Simulation summary

| compound | symmetry | theory | result |
|---|---|---|---|
| Mn2NiAl2 | I4/mmm, No. 139 | DFT (r2SCAN) | conventional cell volume (Z = 2) 127.0 Å³; volume per atom 12.70 Å³ |
| YSF | P63mc, No. 186 | PBEsol+D3(BJ) | cell volume (6 atoms) 110.1 Å³; volume per atom 18.35 Å³ |
| In4SbAs3 | P-43m, No. 215 | PET-MAD-S 1.6+D3(BJ) (machine-learned potential) | unit cell volume 236.1 Å³; number of formula units Z 1 |
| SrCaSi | Pnma, No. 62 | DFT (r2SCAN) | volume of the unit cell 363.5 Å³; number of formula units Z 4 |
| NbPd2 | Immm, No. 71 | DFT (r2SCAN) | unit cell volume (Z = 2) 93.48 Å³; volume per atom 15.58 Å³ |
| Sc2RuIn | P4/mmm, No. 123 | DFT (r2SCAN) | cell volume (Z = 1) 77.32 Å³; volume per atom 19.33 Å³ |
| CuIn3Sb2Te2 | P-4m2, No. 115 | PET-OMAD-S (machine-learned potential) | unit cell volume (Z = 1) 257.0 Å³ |
| YSbSe4 | Pnma, No. 62 | HSE06+D3 | volume of the unit cell (24 atoms) 595.9 Å³ |
| ZnBeSe2 | Pna21 | r²SCAN+rVV10 | unit cell volume 313.0 Å³; number of formula units Z 4 |
| cubic CsCdBr3 | - | DFT (LDA) | unit-cell volume (5 atoms) 159.8 Å³ |
| Cu2O3 | R-3c, No. 167 | r²SCAN+U | unit cell volume (hexagonal axes) 282.6 Å³; number of atoms in the cell 30 |
| RbCu3S2 | C2/m, No. 12 | DFT (r2SCAN) | conventional cell volume 446.6 Å³; number of atoms in the cell 24; volume per atom 18.61 Å³ |
| RaSrSTe | R3m, No. 160 | DFT (PBEsol) | unit cell volume (hexagonal axes) 423.0 Å³; number of atoms in the cell 12 |
| CsKTe | F-43m, No. 216 | r²SCAN+D3(BJ)-ATM | cell volume V 630.1 Å³; number of atoms in the cell 12 |
| BaMo3As3 | P63/m, No. 176 | DFT (r2SCAN) | volume of the conventional unit cell 322.0 Å³; number of atoms in the cell 14 |
| ScRhGeH | P4/nmm, No. 129 | DFT (r2SCAN) | unit cell volume (Z = 2) 107.0 Å³ |
| Ba3Nb2O7 | I4/mmm, No. 139 | DFT (r2SCAN) | volume of the conventional unit cell (Z = 2) 362.9 Å³; volume per atom 15.12 Å³ |
| BaSiGe | Amm2, No. 38 | DFT (r2SCAN) | conventional cell volume (Z = 2) 163.2 Å³ |
| La2Ni2FeRuAl4 | P-4m2, No. 115 | DFT (PBEsol) | unit cell volume (10 atoms) 175.8 Å³ |
| V4AlSnC2 | P-6m2, No. 187 | DFT (PBEsol) | cell volume 98.99 Å³; number of atoms in the cell 8 |
| double perovskite Ba2CdWO6 | - | r²SCAN+SOC | cell volume V (40 atoms) 584.6 Å³ |
| Zr2NiP | Amm2 | DFT (r2SCAN) | unit cell volume (8 atoms) 133.5 Å³ |
| 1T-VS2 | - | DFT (PBE) | unit cell volume 59.70 Å³; number of atoms in the cell 3; volume per atom 19.90 Å³ |
| B8 BeSe | - | PET-OMat-S (machine-learned potential) | conventional cell volume 59.71 Å³; number of atoms in the cell 4; volume per atom 14.93 Å³ |